DFT results

1. Be-doped diamond (C) grown at 1410 °C with a dopant concentration of 10^18.25 cm⁻³: VASP (PBEsol with hybrid band edges) log₁₀ of the solute saturation concentration in cm⁻³ 10.27, thermodynamic supersaturation 3.21 eV